First-principles data

intermetallic CaAu₂In₅ (Immm) by r2SCAN meta-GGA => interband ε2 (0.5 eV) 65, interband ε2 (0.75 eV) 72, interband ε2 (1 eV) 44, interband ε2 (1.25 eV) 52, interband ε2 (1.5 eV) 48, interband ε2 (2 eV) 28
ordered Cu₃In₀.₅Al₀.₅ (Pmm2) by r2SCAN meta-GGA => interband ε2 (0.5 eV) 47, interband ε2 (0.75 eV) 34, interband ε2 (1 eV) 17, interband ε2 (1.25 eV) 9.2, interband ε2 (1.5 eV) 5.7, interband ε2 (2 eV) 3.0